Calculated properties

Compound, Space group, Functional, Reflectance (λ = 450 nm) [%], Reflectance (λ = 550 nm) [%], Reflectance (λ = 633 nm) [%], Reflectance (λ = 650 nm) [%]
MnPd2Cu, #123, r²SCAN, 62, 61, 59, 58
MgTi2Ni3, P4/mmm, r²SCAN, 48, 42, 41, 41